Simulation summary

amorphous Al43Si38Zr10B9 oxynitride with 16% N / r2SCAN+rVV10 (remark: a learned potential made the glass) / electronic dielectric constant: 2.95 / static dielectric constant: 8.09
MgPt<sub>2</sub>Sc<sub>2</sub>Y in #164 / DFT-r2SCAN / nearest neighbours (Sc–Pt): 2.73 Å / nearest neighbours (Sc–Mg): 2.95 Å / nearest neighbours (Y–Pt): 3.16 Å
CaMgP<sub>2</sub>Sr in #36, Ag<sub>i</sub> / a hydrogen-like model (on r2SCAN+rVV10's band mass) (remark: a hydrogen-like estimate) / defect's donor level, below the conduction-band bottom: 0.02 eV / defect's deepest level, from the nearer band edge: 0.02 eV
4H-SiC (0001) with a MoAl<sub>5</sub> overlayer / DFT-r2SCAN / interface energy: 1.71 J/m²
bilayer Mg<sub>3</sub>Si<sub>2</sub>O<sub>5</sub>(OH)<sub>4</sub> / r2SCAN+rVV10 (remark: this method failed a lab check: normal stiffness) / normal stiffness: 75.4 GPa/nm
Al<sub>2</sub>CaGeO<sub>6</sub> in #148 / r2SCAN + spin-orbit coupling / valence spin splitting: 0.00 meV / valence spin splitting coefficient α: 0.00 eV Å / conduction spin splitting: 0.00 meV / conduction spin splitting coefficient α: 0.00 eV Å
Rb2Zr3OF12 in R-3m / DFT-r2SCAN / hole Frohlich coupling: 29.8 / mean longitudinal polar phonon: 48 meV
Al<sub>2</sub>Co<sub>3</sub>W in #123 / MACE-MPA-0 (machine-learned potential) / lowest optical phonon at the zone centre (negative if imaginary): 99.98 cm⁻¹